First-principles data

ZrNb$_{5}$Mo$_{6}$ (space group Immm, #71) was studied in DFT (r2SCAN), where its average Bader volume of Zr equals 13.8 Å^3, its average Bader volume of Nb equals 15.3 Å^3 and its average Bader volume of Mo equals 18.8 Å^3.